Computed values

Formula; Symmetry; Functional; CIELAB lightness L*; a*; Colour coordinate b*; Colour coordinate C* (CIELAB)
MgPt6Bi; P4/mmm; r²SCAN; 82; 0.00; -1; 1